Formula  Space group  Theory  Result
Ir<sub>2</sub>MgLa<sub>3</sub>  No. 72  r2SCAN meta-GGA  imaginary part of the interband dielectric function at 3 eV 11; imaginary part of the interband dielectric function at 5 eV 9.5
Mo<sub>2</sub>C(010)/MgTiO<sub>3</sub>(10-14) stack  -  r2SCAN+rVV10  shortest nearest-neighbour distance across the interface 2.06 Å; interface dipole Δ 0.34 eV